PBEsol+DMFT gives Ba₆Pd₅O₁₅ [R32] a largest lasting moment of a d shell in the paramagnet of 1.664 μB and a largest instantaneous moment of a d shell of 1.748 μB.
r2SCAN meta-GGA predicts that Mg₄ZrRh₅ [P4/mmm] has a computed band gap of 0.00 eV.
ensemble Monte Carlo (on r²SCAN's valleys corrected by HSE06) predicts that Cu₂SiSe₃ [Cc] has a maximum drift velocity of electrons of 1.47 10⁷ cm/s, a mean velocity of electrons over their first 50 nm at 100 kV/cm of 1.77 10⁷ cm/s and a drift velocity of electrons at 100 kV/cm of 0.61 10⁷ cm/s.
r2SCAN meta-GGA predicts that ScHfRuRh [P4mm] has a width of hyperbolic range of 0.00 eV and a mean interband ε2 from 800 to 2500 nm of 40.
r2SCAN meta-GGA gives Sc₂Ru₃Ga₂ [C2/m] an interband ε2 (3 eV) of 15 and an interband ε2 (5 eV) of 12.
r2SCAN meta-GGA gives Zr5TiIn6 [Immm] (remark: metallic, and in good metals electrons carry most of the heat) a bulk over shear modulus of 1.81, a longitudinal sound speed of 4.72 km/s, a transverse sound speed of 2.66 km/s, a mean sound speed of 2.96 km/s, a Debye temperature of 317 K and a minimum lattice thermal conductivity of 0.72 W/(m K).
r²SCAN with HSE06 band edges gives a Gaᵢ center in defect chalcopyrite zinc gallium sulfide a unpaired electrons (charge +3) of 0.00, a unpaired electrons (charge +1) of 0.00, a unpaired electrons (charge 0) of 1 and a unpaired electrons (charge -1) of 0.00.
r2SCAN meta-GGA predicts that the (001) surface of YZn3 [Pnma] (ending in Y over Zn) has a tensile surface stress averaged over directions of 0.5 N/m.
r²SCAN+U gives GdVF₆ [Fm3̄m] a magnetisation of 0.41 T.
r2SCAN meta-GGA gives the 119Sn Mössbauer spectrum of Ca₂MgSn₅ [Pbam] a mean isomer shift against CaSnO3 or SnO2 of 2.48 mm/s.
HSE06 hybrid DFT predicts that Rb₂NaTiF₆ [Immm] has an electronic permittivity of 2.11, a refractive index of 1.45, a birefringence of 0.004, a reflectance below the gap of 0.034 and an electronic polarisability of 9.88 Å³ per formula unit.
r²SCAN+rVV10 gives C₁₁H₁₂N₄O₃S [P1̄] a shear modulus of 5.5 GPa, a Young's modulus of 14.9 GPa, a Poisson ratio of 0.36, a density of 1.59 g/cm³, a hydrostatic bulk modulus of 14.6 GPa and a universal anisotropy index of 3.4.